InAlPSb (space group Pmm2) was studied in PBEsol, where its unit cell volume equals 107.9 Å³ and its number of atoms in the cell equals 4.

BaPt$_{2}$P (space group Fddd) was studied in PBEsol, where its volume of the unit cell (32 atoms) equals 821.6 Å³ and its volume per atom equals 25.68 Å³.

Within r2SCAN, Nb4W2RuCu (space group R-3m) is found to have a volume of the conventional unit cell (hexagonal axes, Z = 3) of 389.0 Å³ and a volume per atom of 16.21 Å³.

Hf$_{4}$MnFe$_{3}$ (space group P4/mmm) was studied in optPBE-vdW, where its cell volume equals 124.4 Å³ and its number of formula units Z equals 1.